crystal  space group  functional  remark  result
Bi₂Te₂S  R3̄m, #166  r2SCAN+rVV10  -  lattice thermal conductivity κ_a at 300 K from r2SCAN BTE calculations 2.87 W/m·K; κ_lat,b (300 K, BTE, r2SCAN) 2.87 W/m·K; c-axis κ_lat at 300 K from first-principles Boltzmann transport (r²SCAN) 0.74 W/m·K; cutoff MFP giving half of the total lattice thermal conductivity at 300 K by the BTE with the r2SCAN meta-GGA 37.7 nm; isotopically pure average lattice thermal conductivity at 300 K (r2SCAN, BTE) 2.17 W/m·K; four-phonon contribution to the total scattering rate of heat-carrying phonons at 300 K (BTE, r2SCAN) 11.0 %
NaYS2  R-3m  DFT (r2SCAN)  -  lattice thermal conductivity κ_a at 300 K from r2SCAN BTE calculations 5.90 W/m·K; κ_lat,b (300 K, BTE, r2SCAN) 5.90 W/m·K; c-axis κ_lat at 300 K from first-principles Boltzmann transport (r²SCAN) 2.41 W/m·K; cutoff MFP giving half of the total lattice thermal conductivity at 300 K by the BTE with the r2SCAN meta-GGA 17.6 nm; isotopically pure average lattice thermal conductivity at 300 K (r2SCAN, BTE) 4.76 W/m·K; four-phonon contribution to the total scattering rate of heat-carrying phonons at 300 K (BTE, r2SCAN) 12.0 %
trisodium orthovanadate  I4̄2m, #121  DFT (r2SCAN)  -  lattice thermal conductivity κ_a at 300 K from r2SCAN BTE calculations 5.25 W/m·K; κ_lat,b (300 K, BTE, r2SCAN) 5.25 W/m·K; c-axis κ_lat at 300 K from first-principles Boltzmann transport (r²SCAN) 4.88 W/m·K; cutoff MFP giving half of the total lattice thermal conductivity at 300 K by the BTE with the r2SCAN meta-GGA 17.7 nm; isotopically pure average lattice thermal conductivity at 300 K (r2SCAN, BTE) 5.13 W/m·K; four-phonon contribution to the total scattering rate of heat-carrying phonons at 300 K (BTE, r2SCAN) 16.0 %
Ca₂Zr₇O₁₆  R3̄, #148  DFT (r2SCAN)  -  lattice thermal conductivity κ_a at 300 K from r2SCAN BTE calculations 4.72 W/m·K; κ_lat,b (300 K, BTE, r2SCAN) 4.72 W/m·K; c-axis κ_lat at 300 K from first-principles Boltzmann transport (r²SCAN) 4.54 W/m·K; cutoff MFP giving half of the total lattice thermal conductivity at 300 K by the BTE with the r2SCAN meta-GGA 30.9 nm; isotopically pure average lattice thermal conductivity at 300 K (r2SCAN, BTE) 4.67 W/m·K; four-phonon contribution to the total scattering rate of heat-carrying phonons at 300 K (BTE, r2SCAN) 5.8 %
dehydroxylated pyrophyllite (Al2Si4O11)  P-1  r2SCAN+D4  -  lattice thermal conductivity κ_a at 300 K from r2SCAN BTE calculations 10.68 W/m·K; κ_lat,b (300 K, BTE, r2SCAN) 10.71 W/m·K; c-axis κ_lat at 300 K from first-principles Boltzmann transport (r²SCAN) 1.76 W/m·K; four-phonon contribution to the total scattering rate of heat-carrying phonons at 300 K (BTE, r2SCAN) 22.6 %; cutoff MFP giving half of the total lattice thermal conductivity at 300 K by the BTE with the r2SCAN meta-GGA 9.4 nm; isotopically pure average lattice thermal conductivity at 300 K (r2SCAN, BTE) 8.04 W/m·K
Zn₂SeS  P4̄m2, #115  DFT (r2SCAN)  -  lattice thermal conductivity κ_a at 300 K from r2SCAN BTE calculations 19.87 W/m·K; κ_lat,b (300 K, BTE, r2SCAN) 19.87 W/m·K; c-axis κ_lat at 300 K from first-principles Boltzmann transport (r²SCAN) 17.58 W/m·K; cutoff MFP giving half of the total lattice thermal conductivity at 300 K by the BTE with the r2SCAN meta-GGA 288.1 nm; isotopically pure average lattice thermal conductivity at 300 K (r2SCAN, BTE) 20.08 W/m·K; four-phonon contribution to the total scattering rate of heat-carrying phonons at 300 K (BTE, r2SCAN) 14.0 %
GaSbS₄  P2/m, #10  r2SCAN+rVV10  -  lattice thermal conductivity κ_a at 300 K from r2SCAN BTE calculations 7.09 W/m·K; κ_lat,b (300 K, BTE, r2SCAN) 8.41 W/m·K; c-axis κ_lat at 300 K from first-principles Boltzmann transport (r²SCAN) 1.92 W/m·K; cutoff MFP giving half of the total lattice thermal conductivity at 300 K by the BTE with the r2SCAN meta-GGA 39.0 nm; isotopically pure average lattice thermal conductivity at 300 K (r2SCAN, BTE) 5.83 W/m·K; four-phonon contribution to the total scattering rate of heat-carrying phonons at 300 K (BTE, r2SCAN) 5.3 %
InAl₃Sb₄  P4̄3m, #215  r2SCAN+rVV10  -  lattice thermal conductivity κ_a at 300 K from r2SCAN BTE calculations 20.96 W/m·K; κ_lat,b (300 K, BTE, r2SCAN) 20.96 W/m·K; c-axis κ_lat at 300 K from first-principles Boltzmann transport (r²SCAN) 20.96 W/m·K; cutoff MFP giving half of the total lattice thermal conductivity at 300 K by the BTE with the r2SCAN meta-GGA 299.5 nm; isotopically pure average lattice thermal conductivity at 300 K (r2SCAN, BTE) 21.22 W/m·K; four-phonon contribution to the total scattering rate of heat-carrying phonons at 300 K (dispersion-corrected r2SCAN) 16 %
Be2TeSe  Pna21  DFT (r2SCAN)  -  lattice thermal conductivity κ_a at 300 K from r2SCAN BTE calculations 33.56 W/m·K; κ_lat,b (300 K, BTE, r2SCAN) 32.77 W/m·K; c-axis κ_lat at 300 K from first-principles Boltzmann transport (r²SCAN) 36.91 W/m·K; cutoff MFP giving half of the total lattice thermal conductivity at 300 K by the BTE with the r2SCAN meta-GGA 201.8 nm; isotopically pure average lattice thermal conductivity at 300 K (r2SCAN, BTE) 51.52 W/m·K; four-phonon contribution to the total scattering rate of heat-carrying phonons at 300 K (BTE, r2SCAN) 5.0 %
rocksalt cadmium monoxide  -  DFT (r2SCAN)  without scattering by electrons  lattice thermal conductivity κ_a at 300 K from r2SCAN BTE calculations 11.67 W/m·K; κ_lat,b (300 K, BTE, r2SCAN) 11.67 W/m·K; c-axis κ_lat at 300 K from first-principles Boltzmann transport (r²SCAN) 11.67 W/m·K; isotopically pure average lattice thermal conductivity at 300 K (r2SCAN, BTE) 11.87 W/m·K; lattice thermal conductivity along the most conductive direction at 300 K (BTE, r2SCAN) 11.67 W/m·K
InCr(BO3)2  R-3  DFT (r2SCAN)  without scattering by spins  lattice thermal conductivity κ_a at 300 K from r2SCAN BTE calculations 22.21 W/m·K; κ_lat,b (300 K, BTE, r2SCAN) 22.21 W/m·K; c-axis κ_lat at 300 K from first-principles Boltzmann transport (r²SCAN) 18.49 W/m·K; isotopically pure average lattice thermal conductivity at 300 K (r2SCAN, BTE) 21.17 W/m·K; lattice thermal conductivity along the most conductive direction at 300 K (BTE, r2SCAN) 22.21 W/m·K
CuHg₂AlTe₄  Pmn2₁, #31  r2SCAN+rVV10  -  lattice thermal conductivity κ_a at 300 K from r2SCAN BTE calculations 1.32 W/m·K; κ_lat,b (300 K, BTE, r2SCAN) 0.79 W/m·K; c-axis κ_lat at 300 K from first-principles Boltzmann transport (r²SCAN) 0.98 W/m·K; cutoff MFP giving half of the total lattice thermal conductivity at 300 K by the BTE with the r2SCAN meta-GGA 36.5 nm; isotopically pure average lattice thermal conductivity at 300 K (r2SCAN, BTE) 1.03 W/m·K; four-phonon contribution to the total scattering rate of heat-carrying phonons at 300 K (BTE, r2SCAN) 26.4 %